DFT results

According to hybrid DFT (HSE06), Nb8Co4SnSb3 in Cm has a volume of the unit cell (32 atoms) of 553.5 Å³.
At the DFT (r2SCAN) level, Ru3V in R-3m, #166 shows a conventional cell volume (hexagonal axes, 24 atoms) of 324.2 Å³ and a volume per atom of 13.51 Å³.